Calculated properties

Formula  Space group  Theory  Result
CsTbCdTe3  Cmcm  DFT (r2SCAN)  cell volume 923.0 Å³; number of atoms in the cell 24
Au4Se4Br3F  P1  PET-MAD-S 1.6 (machine-learned potential)  volume of the unit cell 345.4 Å³; number of atoms in the cell 12
hafnium disulfide (HfS2)  Pa-3  SevenNet-l3i5+D3(BJ) (machine-learned potential)  unit cell volume 240.5 Å³; number of formula units Z 4
ErRh3Ge2  Imma  DFT (r2SCAN)  volume of the conventional unit cell 397.0 Å³; number of atoms in the cell 24
C15H18BrNO4S  P21  r2SCAN+rVV10  volume of the conventional unit cell 797.6 Å³; number of atoms in the cell 80
Ta3Be2  P4/mbm  r2SCAN+rVV10  unit cell volume (10 atoms) 139.8 Å³
jamesonite (Pb4FeSb6S14)  -  r2SCANh  unit cell volume 1250 Å³; number of atoms in the cell 50; volume per atom 25.01 Å³
Fe3Co4Ga  Im-3m  DFT (r2SCAN)  volume of the unit cell (Z = 2) 182.9 Å³
Ti3IrRhIn3  P-6  r2SCAN+SOC  cell volume V 140.9 Å³; number of atoms in the cell 8
MgScBi  P4/nmm  MACE-MPA-0 (machine-learned potential)  cell volume V 150.8 Å³; number of atoms in the cell 6; volume per atom 25.13 Å³
Fe5As2Te2  P42/m  DFT (r2SCAN)  conventional cell volume 321.3 Å³; number of formula units Z 2; volume per atom 17.85 Å³
niobium tetratelluride (NbTe4)  P4/mcc  DFT (PBEsol)  volume of the unit cell (Z = 2) 283.2 Å³